Q: What does r2SCAN+rVV10 give for YCo (R-3m)?
A: The EFG V$_{zz}$ (Y) is -0.41 ×10²¹ V/m², the asymmetry parameter of the electric field gradient at Y is 0.00, the EFG V$_{zz}$ (Co) is 4.37 ×10²¹ V/m², the asymmetry parameter of the electric field gradient at Co is 0.00, the unsigned quadrupole coupling constant (QCC) of Co is 44.4 MHz and the highest NQR transition frequency for Co is 9.50 MHz.

Q: What does DFT (r2SCAN) give for MgRu2Si2 (I4/mmm)?
A: The EFG V$_{zz}$ (Mg) is -1.62 ×10²¹ V/m², the asymmetry parameter of the electric field gradient at Mg is 0.00, the unsigned quadrupole coupling constant (QCC) of Mg is 7.78 MHz, the highest NQR transition frequency for Mg is 2.33 MHz, the EFG V$_{zz}$ (Ru) is 8.72 ×10²¹ V/m² and the asymmetry parameter of the electric field gradient at Ru is 0.00.

Q: What does DFT (r2SCAN) give for La1 Si1 Ti1 (P4/nmm)?
A: The EFG V$_{zz}$ (La) is 2.87 ×10²¹ V/m², the asymmetry parameter of the electric field gradient at La is 0.36, the unsigned quadrupole coupling constant (QCC) of La is 14.3 MHz, the highest NQR transition frequency for La is 3.03 MHz, the EFG V$_{zz}$ (Ti) is -0.46 ×10²¹ V/m² and the asymmetry parameter of the electric field gradient at Ti is 0.94.

Task: estimate the DFT (r2SCAN) result for C1 Ga1 Mn2 Y1 (Cmcm).
Answer: EFG V$_{zz}$ (Ga) -4.68 ×10²¹ V/m², asymmetry parameter of the electric field gradient at Ga 0.70, unsigned quadrupole coupling constant (QCC) of Ga 19.3 MHz, highest NQR transition frequency for Ga 10.4 MHz, EFG V$_{zz}$ (C) -2.86 ×10²¹ V/m² and asymmetry parameter of the electric field gradient at C 0.49

Task: estimate the r2SCAN+rVV10 result for I6 Pb1 Pt1 (C2/m).
Answer: EFG V$_{zz}$ (Pb) -8.46 ×10²¹ V/m² and asymmetry parameter of the electric field gradient at Pb 0.15

Q: What does DFT (r2SCAN) give for Ba6Os2ON6 (R-3)?
A: The EFG V$_{zz}$ (Ba) is -8.03 ×10²¹ V/m², the asymmetry parameter of the electric field gradient at Ba is 0.68, the unsigned quadrupole coupling constant (QCC) of Ba is 45.8 MHz, the highest NQR transition frequency for Ba is 24.6 MHz, the EFG V$_{zz}$ (O) is 0.34 ×10²¹ V/m² and the asymmetry parameter of the electric field gradient at O is 0.25.

Q: What does DFT (r2SCAN) give for Mg1 Pd1 Sr1 Zn1 (R3m)?
A: The EFG V$_{zz}$ (Zn) is 6.60 ×10²¹ V/m², the asymmetry parameter of the electric field gradient at Zn is 0.00, the unsigned quadrupole coupling constant (QCC) of Zn is 19.5 MHz and the highest NQR transition frequency for Zn is 5.84 MHz.

Q: What does DFT (r2SCAN) give for In2 Sc1 Zr1 (P4/mmm)?
A: The EFG V$_{zz}$ (Sc) is 1.15 ×10²¹ V/m², the asymmetry parameter of the electric field gradient at Sc is 0.00, the unsigned quadrupole coupling constant (QCC) of Sc is 6.13 MHz, the highest NQR transition frequency for Sc is 1.31 MHz, the EFG V$_{zz}$ (Zr) is 5.12 ×10²¹ V/m² and the asymmetry parameter of the electric field gradient at Zr is 0.00.

Q: What does DFT (r2SCAN) give for Cr1 In3 Pt12 (P4/mmm)?
A: The EFG V$_{zz}$ (Cr) is 1.34 ×10²¹ V/m², the unsigned quadrupole coupling constant (QCC) of Cr is 4.84 MHz and the highest NQR transition frequency for Cr is 2.43 MHz.

Q: What does DFT (r2SCAN) give for Hg5 Na1 (Cmmm)?
A: The EFG V$_{zz}$ (Na) is -0.22 ×10²¹ V/m², the asymmetry parameter of the electric field gradient at Na is 0.55, the unsigned quadrupole coupling constant (QCC) of Na is 0.555 MHz and the highest NQR transition frequency for Na is 0.291 MHz.

Task: estimate the DFT (r2SCAN) result for Al1 Ca2 Zn16 (R3m).
Answer: EFG V$_{zz}$ (Al) -1.79 ×10²¹ V/m², asymmetry parameter of the electric field gradient at Al 0.00, unsigned quadrupole coupling constant (QCC) of Al 6.35 MHz and highest NQR transition frequency for Al 1.91 MHz

Q: What does DFT (r2SCAN) give for N2 Ti1 V1 (P4/mmm)?
A: The EFG V$_{zz}$ (Ti) is 0.56 ×10²¹ V/m², the asymmetry parameter of the electric field gradient at Ti is 0.44, the unsigned quadrupole coupling constant (QCC) of Ti is 3.33 MHz, the highest NQR transition frequency for Ti is 0.699 MHz, the EFG V$_{zz}$ (V) is 0.67 ×10²¹ V/m² and the asymmetry parameter of the electric field gradient at V is 0.99.

Q: What does r2SCAN+U give for Sr2Mn2O5 (Ima2)?
A: The EFG V$_{zz}$ (Sr) is -5.33 ×10²¹ V/m², the asymmetry parameter of the electric field gradient at Sr is 0.12, the unsigned quadrupole coupling constant (QCC) of Sr is 39.3 MHz and the highest NQR transition frequency for Sr is 6.54 MHz.

Q: What does DFT (r2SCAN) give for Al1 Sc6 Sn2 (P$\bar{6}$2m)?
A: The EFG V$_{zz}$ (Al) is -1.79 ×10²¹ V/m², the asymmetry parameter of the electric field gradient at Al is 0.00, the unsigned quadrupole coupling constant (QCC) of Al is 6.35 MHz, the highest NQR transition frequency for Al is 1.90 MHz, the EFG V$_{zz}$ (Sn) is 7.23 ×10²¹ V/m² and the asymmetry parameter of the electric field gradient at Sn is 0.00.

Q: What does DFT (r2SCAN) give for O12 S3 Y2 (R$\bar{3}$c)?
A: The EFG V$_{zz}$ (Y) is 1.21 ×10²¹ V/m², the asymmetry parameter of the electric field gradient at Y is 0.00, the EFG V$_{zz}$ (S) is 0.59 ×10²¹ V/m², the asymmetry parameter of the electric field gradient at S is 0.14, the unsigned quadrupole coupling constant (QCC) of S is 0.989 MHz and the highest NQR transition frequency for S is 0.496 MHz.

Q: What does DFT (r2SCAN) give for As4 Hf2 Ni1 Pd3 Ti1 (Pm)?
A: The EFG V$_{zz}$ (Ti) is -1.30 ×10²¹ V/m², the asymmetry parameter of the electric field gradient at Ti is 0.45, the unsigned quadrupole coupling constant (QCC) of Ti is 7.75 MHz, the highest NQR transition frequency for Ti is 1.62 MHz, the EFG V$_{zz}$ (Ni) is 3.58 ×10²¹ V/m² and the asymmetry parameter of the electric field gradient at Ni is 0.26.